Calculated properties

tetragonal Hg2Mg3S3Te2 in No. 119 was studied in PBEsol, where its unit cell volume equals 545.3 Å³ and its number of formula units Z equals 2.
Within PBE, tetragonal WZrN in No. 129 is found to have a unit cell volume of 87.47 Å³, a number of atoms in the cell of 6 and a volume per atom of 14.58 Å³.
Within PBEsol, rhombohedral AuCs2I in No. 166 is found to have a unit cell volume (hexagonal axes) of 601.7 Å³, a number of formula units Z of 3 and a volume per atom of 50.14 Å³.
Within r2SCAN+U, cubic Np3CaK4O12 in No. 229 is found to have a unit cell volume of 622.4 Å³, a number of atoms in the cell of 40 and a volume per atom of 15.56 Å³.
monoclinic LuLi3Br6 in No. 15 was studied in r2SCAN+rVV10, where its unit cell volume (Z = 4) equals 999.2 Å³.
thortveitite-type Cd2As2O7 in C2/m was studied in r²SCAN, where its unit cell volume equals 302.7 Å³, its number of atoms in the cell equals 22 and its volume per atom equals 13.76 Å³.
Zn2CdSe3 in Cmc21 was studied in r²SCAN, where its unit cell volume (24 atoms) equals 590.5 Å³ and its volume per atom equals 24.60 Å³.
Within PBEsol, hexagonal tungsten carbide in No. 187 is found to have a unit cell volume (Z = 1) of 20.59 Å³ and a volume per atom of 10.30 Å³.
Within r2SCAN+U, MgTi3V5O16 in P1 is found to have a unit cell volume of 270.2 Å³ and a number of atoms in the cell of 25.
Nb6RuSn in Pm-3 was studied in PBEsol, where its unit cell volume equals 138.9 Å³ and its number of atoms in the cell equals 8.
Within SOGGA, hexagonal GaTa2Ge in No. 194 is found to have a unit cell volume of 139.8 Å³ and a number of formula units Z of 2.
Within r²SCAN, monoclinic Fe5AcAs3 in No. 11 is found to have a unit cell volume of 310.0 Å³ and a number of atoms in the cell of 18.